Calculated properties

At the r2SCAN+rVV10 level, LiAlC (space group R-3m, #166) shows a unit cell volume (hexagonal axes) of 184.3 Å³, a number of formula units Z of 6 and a volume per atom of 10.24 Å³.

At the MS2 level, ZrGeO4 (zirconium germanate) (space group Pmn21, #31) shows a unit cell volume of 134.3 Å³ and a number of atoms in the cell of 12.

At the r2SCAN+rVV10 level, KNa2BP2 (space group P21/c, #14) shows a unit cell volume (24 atoms) of 584.9 Å³ and a volume per atom of 24.37 Å³.

At the vdW-DF-C09 level, CaFeCO2 (space group P4/mmm, #123) shows a unit cell volume of 54.33 Å³ and a number of atoms in the cell of 5.